{"formula": "Ca3LaV4O12", "sg": "Pm", "xc": "r2SCAN+U", "total spin moment [μB/formula unit]": 0.00}
{"formula": "KBa4GaAs2Te3", "sg": "P21/c", "xc": "r2SCAN+rVV10", "total spin moment [μB per formula unit]": 0.00}
{"formula": "Li2PtSi3", "sg": "P-6m2", "xc": "DFT (r2SCAN)", "magnetic moment [μB per formula unit]": 0.00}
{"formula": "Rb4Ta3SbO12", "sg": "R3m", "xc": "DFT (r2SCAN)", "total magnetic moment [μB/formula unit]": 0.00}
{"formula": "MoMn2Al5", "sg": "I4/mmm", "xc": "DFT (PBEsol)", "remark": "another spin order may be lower", "total spin moment [μB per formula unit]": 3.98}
{"formula": "Nd3Te4", "sg": "I4/mmm", "xc": "DFT (r2SCAN)", "remark": "4f moments left out", "total spin moment [μB/formula unit]": 0.00}
{"formula": "PaOBr3", "sg": "C2/m", "xc": "r2SCAN+rVV10", "magnetic moment per formula unit [μB]": 0.00}
{"formula": "Ni3Sn-type Sc3In", "xc": "r2SCAN0", "net magnetic moment [μB/formula unit]": 1.94}
{"formula": "RbIn2CrF10", "sg": "Pmma", "xc": "PBE+U", "net magnetic moment [μB/formula unit]": 0.00}
{"formula": "KAgGaF6", "sg": "C2", "xc": "DFT (r2SCAN)", "magnetic moment [μB/formula unit]": 1.00}
{"formula": "Dy3GaO6", "sg": "Cmc21", "xc": "r2SCAN+rVV10", "remark": "4f moments left out", "M_tot per f.u. [μ_B]": 0.00}
{"formula": "Li3TaS4", "sg": "I-42m", "xc": "r2SCAN+rVV10", "total magnetic moment [μB per formula unit]": 0.00}